Crystal	Space group	Case	Theory	Remark	Result
GeP2Se6	R3	-	r2SCAN + spin-orbit coupling	The undoped crystal's own electrons and holes change the coefficient by 10 μV/K or more up to 10¹⁸ per cm³ at 600 K and up to 10²⁰ at 900 K, and the second set's often at heavier doping and lower temperature too. Those values, of which some even have their sign reversed, hang on the gap, and on giving electrons and holes the same relaxation time. r2SCAN usually makes a gap too narrow. HSE06 gives these bands a gap of 1.01 eV	ni at 600 K 3.2e+17 per cm³; ni at 900 K 5.6e+18 per cm³
Zn5Al2S8	I-4m2	CB electrons	HSE06 + spin-orbit coupling	-	thermopower S with 1e+18 carriers/cm³ at 900 K -467 uV/K; thermopower S with 1e+19 carriers/cm³ at 900 K -276 uV/K; thermopower S with 1e+20 carriers/cm³ at 900 K -135 uV/K
Mn6RuIr	P4/m	-	DFT (r2SCAN)	-	total DOS at the Fermi energy calculated with SOC 0.62 per eV per atom; atomisation energy per atom including spin-orbit effects 4.23 eV per atom
Fe2HBr6	P-1	-	hybrid DFT (HSE06)	-	calculated direct band gap 2.13 eV
NaNp2F7	C2/m	-	hybrid DFT (HSE06)	-	calculated direct band gap 3.36 eV
Y6AgSi2S14	P1	-	DFT (r2SCAN)	-	mean atomic volume 20.9 Å³ per atom
ScCd3	P63/mmc	-	DFT (r2SCAN)	-	Drude plasma energy 4.5 eV; ⟨v_F²⟩^(1/2) 0.55 ×10⁶ m/s; electronic density of states N(EF) for both spin directions 0.54 per eV per atom; λ 0.30; transport electron-phonon coupling constant 0.32; λtr-weighted median phonon energy 11 meV
HoRh2B2C	I4/mmm	-	DFT (r2SCAN)	-	B–C nearest-neighbor distance 1.49 Å; Rh–B nearest-neighbor distance 2.17 Å; Ho–C nearest-neighbor distance 2.66 Å
BaAu4Bi4	I4/m	-	PET-OMat-S (machine-learned potential)	-	mean atomic volume 30.0 Å³ per atom
NaNbS2	P-6m2	ε_biax = -3% in the (0001) plane	hybrid DFT (HSE06)	-	calculated minimum direct band gap 2.151 eV; direction-averaged hole mass mh (harmonic mean) 0.520 m0; elastic strain energy 22.83 meV/atom; average in-plane normal stress (+ tensile, − compressive) -7.173 GPa
Mn3(BO3)2 (manganese orthoborate)	Pnnm	-	hybrid DFT (HSE06)	-	calculated direct band gap 4.24 eV
BaZnAsF	P4/nmm	Va_Ba center	hybrid DFT (HSE06)	-	acceptor ionization energy (0/-) 0.04 eV; trap depth Ec − Et (0/-) 0.97 eV; trap level Et − Ev (-/2-) 0.15 eV; trap depth Ec − Et (-/2-) 0.86 eV
Pt2PdSi	Fmmm	-	DFT-PBEsol	-	mean atomic volume 14.3 Å³ per atom
α-Al2O3	R-3c	Mg on Al's site next to N on O's site	PBE0	Mg_Al–N_O(+4) can rearrange into a lower defect; Mg_Al–N_O(+4) may not be converged	binding energy of the complex (Mg_Al⁺ + N_O³⁺ -> (Mg_Al-N_O)⁴⁺, isolated defects minus complex) 1.88 eV
SrTiO3 (strontium titanate)	Imma	O_i center	r2SCAN with HSE06 band edges	further charges may be stable; By its imaginary polar vibration the perfect crystal would distort at 0 K, and these numbers are for the undistorted form	trap level Et − Ev (0/2-) 2.12 eV; trap depth Ec − Et (0/2-) 1.26 eV
Gd5O4(TeO3)2I3	C2/m	-	r2SCAN shifted to the HSE06 gap	-	lowest photon energy with direct absorption coefficient α_dir ≥ 1 μm⁻¹ 3.66 eV; calculated energy difference ΔE (absorption onset minus band gap) 0.11 eV; lowest photon energy with direct absorption coefficient α_dir ≥ 10 μm⁻¹ 3.84 eV; direct absorption coefficient at 589 nm 0.00 per μm; photovoltaic efficiency limit of a 0.5 μm film from direct optical transitions 0.7 %
C-type yttrium oxide	-	Si_Y-Ge_Y pair	hybrid DFT (HSE06)	the host may rearrange around Ge_Y–Si_Y(+4)	binding energy of the complex (Ge_Y⁺ + Si_Y²⁺ + h⁺ -> (Ge_Y-Si_Y)⁴⁺, isolated defects minus complex) 0.51 eV
ordered MgTe0.5S0.5	P3m1	Va_Te center	hybrid DFT (HSE06)	further charges may be stable	trap level Et − Ev (2+/+) 0.89 eV; trap depth Ec − Et (2+/+) 1.51 eV; trap level Et − Ev (+/0) 0.94 eV; donor ionization energy (+/0) 1.46 eV
AcCI	C2/m	-	r2SCAN+rVV10	-	mean atomic volume 30.9 Å³ per atom
LaAg6Cd5	I4_1/a	element: La	a learned potential, harmonic, on a structure that the potential relaxed and DFT didn't	-	lowest zone-center optical phonon frequency (MLIP, imaginary shown as negative) 35 cm^-1; ω_max(Γ) (MLIP, no LO-TO splitting) 179 cm^-1; phonon ω_min over cell-doubling q (ML potential, < 0 if imaginary) 14 cm^-1; wavenumber of the largest imaginary mode from a machine-learned force field (written as negative, 0 if absent) 0 cm^-1; maximum phonon frequency (machine-learning potential) 181 cm^-1; MLIP-predicted mean phonon wavenumber 101 cm^-1
non-crystalline O-Zr (33.3 at.% Zr, balance O)	-	Al_i center	hybrid DFT (HSE06)	this method missed its lab check; a learned potential made the glass; only 2 of 6 sites gave a value	1σ site-to-site variation in the vertical trap level above EV, charge state change +2 to +3 0.57 eV
La3YCu4	P4/mmm	-	DFT (r2SCAN)	-	shear modulus of elasticity 24.0 GPa; modulus of elasticity 63.6 GPa; Poisson's ratio ν 0.33; calculated density 6.77 g cm⁻³; modulus of hydrostatic compression 60.6 GPa; universal anisotropy index A^U 0.02
Ag4Zn2F9	C2/c	-	DFT (r2SCAN)	-	formation energy from the elements -1.72 eV per atom
Cmcm NaAlF4(010) on P63mc ZnO(11-20)	-	-	r2SCAN+rVV10	-	work of separation per unit area 0.46 J m⁻²; shortest film–substrate distance 2.26 Å; interface dipole potential -1.00 eV
Sc2ZrSe4	C2/m	-	DFT (r2SCAN)	-	stiffness coefficient c44 32.5 GPa; stiffness coefficient c55 25.0 GPa; stiffness coefficient c66 50.3 GPa; stiffness coefficient c15 -2.4 GPa; stiffness coefficient c25 7.1 GPa; stiffness coefficient c35 5.4 GPa
CaCu2AgAs2	P-3m1	-	DFT (r2SCAN)	-	N_3d(EF) of Ca in states/(eV·Ca atom) 0.21; N_3d(EF) of Cu in states/(eV·Cu atom) 0.29; N_4d(EF) of Ag in states/(eV·Ag atom) 0.18; N_4s(EF) of As in states/(eV·As atom) 0.018; N_4p(EF) of As in states/(eV·As atom) 0.87
TiTaGe	Pmmn	-	PET-OMAD-S (machine-learned potential)	-	mean atomic volume 16.7 Å³ per atom
MoOSeCl7	P-1	-	r2SCAN+U+rVV10	-	CBM effective mass 13.00 m0
Hf2Ag	I4/mmm	-	Ziman's formula (on r2SCAN's electron-phonon coupling, with PBEsol's spin-orbit correction)	-	phonon-limited TCR at 300 K (r2SCAN, including any SOC correction) 0.347 % per K
ZnCdSe (Zn fraction 0.5625)/CdMgSe (Cd fraction 0.1875) interface grown on Zn0.75Cd0.25Se(001)	-	-	HSE06 + spin-orbit coupling	-	Ec(Cd0.1875Mg0.8125Se) - Ec(Zn0.5625Cd0.4375Se) 0.551 eV; Ev(Zn0.5625Cd0.4375Se) - Ev(Cd0.1875Mg0.8125Se) 0.625 eV; calculated Eg(Zn0.5625Cd0.4375Se) 1.79 eV; calculated Eg(Cd0.1875Mg0.8125Se) 2.96 eV
Y2Ge2O7(100) [P4_32_12]/Ca2GeO4(101) [Pnma]	-	-	r2SCAN+rVV10	-	work of separation per unit area 1.58 J m⁻²; shortest film–substrate distance 2.20 Å; interface dipole potential 3.08 eV
BaAg2In2	I4/mmm	-	DFT (r2SCAN)	-	worst-axis resistivity scaling figure of merit ρ0 × λ 26.9 ×10⁻¹⁶ Ω m²